Computed values

Q: What does PBEsol, harmonic give for orthorhombic HfZrH [Cmme] (element: H)?
A: The ω_upper/ω_lower for the first phonon band gap (PBEsol, 1 if none) is 5.33, the E_ZPE from PBEsol phonons is 98.5 meV atom⁻¹, the vibrational entropy at 298 K (PBEsol) is 84.3 J/(mol K), the vibrational heat capacity at 298 K from PBEsol harmonic phonon calculations is 50.1 J/(mol K), the H-projected mean phonon frequency from PBEsol is 1354 cm^-1 and the single-axis r.m.s. vibration amplitude of hydrogen at 298 K calculated with the PBEsol functional is 0.129 Å.

Q: What does harmonic phonons (r2SCAN+U, with PBEsol+U's Born charges) give for layered LiVO₂?
A: The phonon heat capacity at 298 K in the harmonic approximation (r2SCAN+U) is 75.6 J/(mol K).

Task: estimate the PBEsol, quasi-harmonic to first order, at constant pressure, with the electrons' part, if any result for tetragonal Ir₅Zn₂SiB₂ [P4/mbm].
Answer: heat capacity at constant pressure at 300 K by PBEsol 223 J/(mol K)

Q: What does a learned potential, harmonic, at constant volume, on a structure that the potential relaxed and DFT didn't give for orthorhombic K₂Ni₃Te₄ [Fmmm]?
A: The lattice specific heat Cv at 298 K (harmonic phonons, ML potential) is 215.1 J/(mol K).